First-principles data

Formula	Symmetry	System	Theory	Remark	Result
ScZrZn2Ga2 intermetallic	P-3m1	-	r2SCAN	-	average QTAIM atomic volume of Sc 11.6 Å³; average QTAIM atomic volume of Zr 16.2 Å³; average QTAIM atomic volume of Zn 17.1 Å³; average QTAIM atomic volume of Ga 20.3 Å³
orthorhombic Ag8SnSe6	-	-	r2SCAN	-	energy offset between the first and second valence bands 0.03 eV
Al1 In1 P2 Se8	P222	-	r²SCAN and r²SCAN+rVV10	signs depend on the cell's orientation	r41^el -1.69 pm/V; r52^el -1.68 pm/V; r63^el -1.60 pm/V
Pd2AuBi2 intermetallic	Immm	-	r2SCAN	-	spectral width of the hyperbolic regime 0.00 eV; interband ε2 averaged over 800–2500 nm 44
stannite-type Cu2CdGeTe4	-	[110]–[001] shear strain: +4.5%	r2SCAN	-	strain energy 5.503 meV atom⁻¹; shear stress σs 1.355 GPa
Cr3Rh7 intermetallic	C2/m	-	r²SCAN, with independent particles	-	film k at 365 nm 4.18; optical constant n of the film at a wavelength of 365 nm 2.33
K2PbNpS4	P2/m	-	r²SCAN+rVV10	-	formation energy from the elements -1.50 eV atom⁻¹
lead mercury telluride (PbHg3Te4)	R3m	-	PET-OMAD-S (machine-learned potential)	-	mean atomic volume 37.2 Å³/atom
cobalt silicide (Co3Si)	P6_3/mmc	-	r2SCAN	without LO-TO splitting	highest Γ-point phonon frequency 373 cm⁻¹
Sc6Ge2SbTe3	C2/m	-	r2SCAN	-	density of electronic states at εF 0.24 per eV per atom
TiAuAl intermetallic	P6_3/mmc	-	r2SCAN	-	mean-field ordering temperature 192 K; Curie–Weiss temperature 97 K; bandwidth of spin-wave excitations 211 meV
C14H10HgN6S2	C2/c	-	r²SCAN+rVV10	-	energy offset between the first and second valence bands 0.00 eV